r2SCAN+rVV10 gives ZnMnBaP (P4/nmm) a volume of the unit cell of 190.6 Å³ and a number of formula units Z of 2.
DFT-PBEsol gives Zn3Cd2STe4 (R3m) a cell volume V (hexagonal axes, 30 atoms) of 854.6 Å³ and a volume per atom of 28.49 Å³.
rVV10 predicts that delta-tantalum nitride (Fm-3m) has a unit-cell volume (Z = 4) of 88.79 Å³.
rVV10 predicts that NiMn2RhSe8 (C2/m) (remark: not the ground state) has a conventional cell volume (24 atoms) of 490.8 Å³.
DFT (r2SCAN) predicts that Ta4Ge (C2) has a cell volume (160 atoms) of 2810 Å³ and a volume per atom of 17.56 Å³.
r2SCAN+rVV10 gives PdAg3 (P-6m2) a conventional cell volume of 65.62 Å³, a number of formula units Z of 1 and a volume per atom of 16.40 Å³.
DFT (r2SCAN) gives ThNiCd (Cmcm) a unit cell volume of 261.1 Å³ and a number of atoms in the cell of 12.
DFT (r2SCAN) gives Al2NiIr2MnHf2 (P-4m2) a volume of the unit cell of 117.8 Å³ and a number of formula units Z of 1.
r2SCAN+rVV10 predicts that ZnAl2SiP4 (Pc) has a unit-cell volume (16 atoms) of 314.1 Å³ and a volume per atom of 19.63 Å³.
DFT-PBEsol predicts that TaCu8 (I4/mmm) has a unit cell volume (18 atoms) of 220.7 Å³.
DFT (r2SCAN) gives Li5CuO3 (Cccm) a cell volume (Z = 4) of 316.4 Å³ and a volume per atom of 8.790 Å³.
DFT (r2SCAN) gives Ti15CuS32 (Cm) a cell volume V (96 atoms) of 1894 Å³.
WC gives Cd4Sb2Te (I4/mmm) a volume of the conventional unit cell (Z = 2) of 447.1 Å³.
SevenNet-l3i5 (machine-learned potential) gives KO3Cl phase II (R3m) a unit cell volume (hexagonal axes, 15 atoms) of 268.6 Å³ and a volume per atom of 17.91 Å³.
DFT (LDA) predicts that WNbS2Se2 (P3m1) has a unit cell volume (6 atoms) of 112.4 Å³.
DFT-PBEsol predicts that IrNb4Ti5 (P4/mmm) has a conventional cell volume of 162.7 Å³ and a number of formula units Z of 1.
DFT (r2SCAN) predicts that Ga3CoLa3Si2 (P-62m) has a unit cell volume (9 atoms) of 194.7 Å³.
rev-vdW-DF2 predicts that Cu (Fm-3m) has a volume of the conventional unit cell (4 atoms) of 46.10 Å³.
DFT-PBEsol predicts that Ga5CoU (P4/mmm) has a cell volume V (Z = 1) of 115.9 Å³.
r2SCAN0 predicts that magnesium hafnate (MgHfO3) (R3c) has a unit-cell volume (hexagonal axes) of 336.3 Å³ and a number of formula units Z of 6.
MS2 gives HfZrN2 (P4/mmm) a unit-cell volume (4 atoms) of 46.62 Å³.
HSE12s gives Ni3Nb2Ti (P4/mmm) (remark: doubtful: it relaxed to a cell whose proportions differ from the given one's by over 8%) a volume of the unit cell of 82.17 Å³ and a number of formula units Z of 1.
hybrid DFT (HSE06) gives Ni3Mo (Pm-3n) a cell volume of 92.90 Å³ and a number of atoms in the cell of 8.
HSEsol predicts that Sn2GaY2 (C2/m) has a cell volume (Z = 2) of 247.0 Å³.
DFT (r2SCAN) gives Au4La (I4/mmm) a conventional cell volume of 217.3 Å³ and a number of atoms in the cell of 10.
DFT-PBE gives AlGa2YN4 (Pm) a conventional cell volume of 207.9 Å³ and a number of atoms in the cell of 16.
DFT (r2SCAN) predicts that K2Pt (Fm-3m) has a volume of the unit cell (Z = 4) of 430.0 Å³.
DFT (LDA) predicts that lithium peroxide (LiO) (P42/mnm) has a unit cell volume (8 atoms) of 73.40 Å³.
DFT (r2SCAN) gives ZrTa2C3 (P63/mmc) a unit cell volume (12 atoms) of 142.7 Å³ and a volume per atom of 11.89 Å³.
PET-MAD-S 1.6 (machine-learned potential) predicts that ScRbSe2 (R-3m) has a unit-cell volume (hexagonal axes, Z = 3) of 331.2 Å³ and a volume per atom of 27.60 Å³.
PET-OMat-S (machine-learned potential) predicts that Sn3C (P3m1) has a unit cell volume of 96.54 Å³ and a number of formula units Z of 1.
PET-OMat-S (machine-learned potential) gives CoCrO3 (R3c) (remark: not the ground state) a volume of the unit cell (hexagonal axes) of 282.9 Å³ and a number of atoms in the cell of 30.